First-principles data

Calculations on Ag2NaPS4 [I-42m, No. 121] with LDA yield a cell volume of 334.0 Å³ and a number of formula units Z of 2. With r²SCAN, we obtain for Hf4C2O [C2/m] a cell volume of 194.3 Å³, a number of formula units Z of 2 and a volume per atom of 13.88 Å³. Calculations on Y5Au4Al [P4/mmm] with r2SCAN+SOC yield a cell volume (Z = 1) of 230.5 Å³. With EAM (force field), we obtain for Au2PdTi [Pmmn, No. 59] a cell volume (Z = 2) of 135.4 Å³. With optB88-vdW, we obtain for CrCu8W [P2/m, No. 10] a cell volume of 123.7 Å³, a number of atoms in the cell of 10 and a volume per atom of 12.37 Å³. Calculations on Sr [R-3m, No. 166] with r²SCAN yield a cell volume (hexagonal axes) of 509.4 Å³, a number of atoms in the cell of 9 and a volume per atom of 56.60 Å³. Calculations on B32 AlLi with GGA-PBE yield a cell volume of 258.0 Å³ and a number of atoms in the cell of 16. Calculations on Zr6PtBi2 [P-62m] with r²SCAN yield a cell volume of 205.0 Å³, a number of formula units Z of 1 and a volume per atom of 22.78 Å³. With r²SCAN, we obtain for RbLi2Sb [Fm-3m] a cell volume (Z = 4) of 405.6 Å³. Calculations on Bi2S3Sb2Te3 [Cm, No. 8] with PET-OMat-S (machine-learned potential) (remark: doubtful: it relaxed to a cell whose proportions differ from the given one's by over 8%) yield a cell volume (20 atoms) of 666.1 Å³ and a volume per atom of 33.31 Å³. With SevenNet-l3i5 (machine-learned potential), we obtain for InO3Sb [Pna21, No. 33] a cell volume (20 atoms) of 374.1 Å³. Calculations on Al5CuZr3 [P-3m1, No. 164] with r²SCAN yield a cell volume (Z = 2) of 308.2 Å³.